RuO2(110)/Rb2PbCl6(100) contact; r2SCAN+rVV10 with HSE06 band edges (remark: this method failed a lab check: a barrier's change between two metals on one substrate); Schottky barrier height for electrons 0.20 eV; Schottky barrier height for holes 2.08 eV
K on Ga2AsP(110); r2SCAN with HSE06 band edges (remark: this method failed a lab check: a barrier's change between two contacts on one III–V crystal; this method failed a lab check: a barrier's change between two nitrides or other such compounds on Si or Ge); Schottky barrier height for electrons 1.09 eV; Schottky barrier height for holes 0.718 eV
Ba on H-terminated diamond(001); r2SCAN with HSE06 band edges (remark: this method failed its lab check); Schottky barrier height for electrons 3.42 eV; Schottky barrier height for holes 1.88 eV
3C-SiC(001)–Pd2Si interface; r2SCAN with HSE06 band edges (remark: this method failed its lab check); Schottky barrier height for electrons 0.32 eV; Schottky barrier height for holes 1.90 eV
Si(111)–Hf2Si interface; r2SCAN with HSE06 band edges; Schottky barrier height for electrons 0.522 eV; Schottky barrier height for holes 0.597 eV
Ge channel with an AlGaO3 dielectric; r2SCAN with hybrid band edges (remark: a learned potential made the glass; this method failed its lab check); conduction band discontinuity (insulator minus the semiconductor) 1.301 eV; valence band discontinuity (barrier for holes from the semiconductor into the insulator) 3.907 eV
Si(110)–MgIr2 interface; r2SCAN with HSE06 band edges (remark: this method failed its lab check); Schottky barrier height for electrons 0.65 eV; Schottky barrier height for holes 0.47 eV
GaAs(110)–IrO2 interface; r2SCAN with HSE06 band edges (remark: this method failed a lab check: a barrier's change between two contacts on one III–V crystal; this method failed a lab check: a barrier's change between two nitrides or other such compounds on Si or Ge); Schottky barrier height for electrons 0.260 eV; Schottky barrier height for holes 0.965 eV
amorphous Mg0.6Ba0.4O1 on Si; r2SCAN with hybrid band edges (remark: a learned potential made the glass; this method failed its lab check); conduction band discontinuity (insulator minus the semiconductor) 1.052 eV; valence band discontinuity (barrier for holes from the semiconductor into the insulator) 2.729 eV
P-3m1 Ta2C(0001) on P63mc AlN(0001)A, fit 2; r2SCAN+rVV10 with HSE06 band edges (remark: this method failed a lab check: a barrier's change between two metals on one substrate); Schottky barrier height for electrons 2.39 eV; Schottky barrier height for holes 3.25 eV
YIr2(110)/Sb2S3(101) contact, lattice match 2; r2SCAN+rVV10 with HSE06 band edges (remark: this method failed a lab check: a barrier's change between two metals on one substrate); Schottky barrier height for electrons 0.670 eV; Schottky barrier height for holes 1.11 eV
Fe3Al(111)/hexagonal MoS2(0001) contact; r2SCAN+rVV10 with HSE06 band edges (remark: this method failed a lab check: a barrier's change between two metals on one substrate); Schottky barrier height for electrons 0.607 eV; Schottky barrier height for holes 0.839 eV
RuO2(110)/MgO(100) contact; r2SCAN+rVV10 with HSE06 band edges (remark: this method failed a lab check: a barrier's change between two metals on one substrate); Schottky barrier height for electrons 4.60 eV; Schottky barrier height for holes 2.09 eV
Cmcm CrB(010) on F-43m SiC(100); r2SCAN+rVV10 with HSE06 band edges (remark: this method failed a lab check: a barrier's change between two metals on one substrate); Schottky barrier height for electrons 0.51 eV; Schottky barrier height for holes 1.72 eV
interface between Ir(111) and PbF2(111) (fluorite structure); r2SCAN+rVV10 with HSE06 band edges; Schottky barrier height for electrons 2.94 eV
diamond(110)–TiC interface; r2SCAN with HSE06 band edges (remark: this method failed its lab check); Schottky barrier height for electrons 4.19 eV; Schottky barrier height for holes 1.11 eV
interface between Zn(0001) and ZnO(10−10) (wurtzite structure); r2SCAN+rVV10 with HSE06 band edges; Schottky barrier height for electrons 0.03 eV
CrB(021)/BaNiO3(10-10) contact; r2SCAN+rVV10 with HSE06 band edges (remark: this method failed a lab check: a barrier's change between two metals on one substrate); Schottky barrier height for electrons 0.410 eV; Schottky barrier height for holes 2.79 eV
Zn(0001)/monolayer GaS junction; r2SCAN+rVV10 with HSE06 band edges (remark: this method failed a lab check: a barrier's change between two contacts, against spectra); Schottky barrier height for electrons 0.653 eV; Schottky barrier height for holes 2.621 eV
AlP(110)–HfSi2 interface; r2SCAN with HSE06 band edges (remark: this method failed a lab check: a barrier's change between two contacts on one III–V crystal; this method failed a lab check: a barrier's change between two nitrides or other such compounds on Si or Ge); Schottky barrier height for electrons 0.58 eV; Schottky barrier height for holes 1.68 eV
Au(111)/TbN(100) contact; r2SCAN+rVV10 with HSE06 band edges (remark: this method failed a lab check: a barrier's change between two metals on one substrate; 4f levels left out); Schottky barrier height for electrons 0.0251 eV; Schottky barrier height for holes 0.704 eV
Au(111)/NiPS3(001) contact; r2SCAN+rVV10 with HSE06 band edges (remark: this method failed a lab check: a barrier's change between two metals on one substrate); Schottky barrier height for electrons 0.976 eV; Schottky barrier height for holes 2.02 eV
Sb(0001)/Cu2ZnSiTe4(110) contact; r2SCAN+rVV10 with HSE06 band edges (remark: this method failed a lab check: a barrier's change between two metals on one substrate); Schottky barrier height for electrons 0.189 eV; Schottky barrier height for holes 0.690 eV
Ti3C2Cl2/monolayer ZrNCl junction; r2SCAN+rVV10 with HSE06 band edges (remark: this method failed a lab check: a barrier's change between two contacts, against spectra); Schottky barrier height for electrons 0.274 eV; Schottky barrier height for holes 2.607 eV